DFT results

* LuInO3 (space group Pnma): r²SCAN+SOC valence-band spin splitting 0.00 meV, valence-band spin-splitting coefficient α 0.00 eV Å, magnitude of the conduction-band spin splitting 0.00 meV, SOC-induced spin-splitting parameter α (conduction band) 0.00 eV Å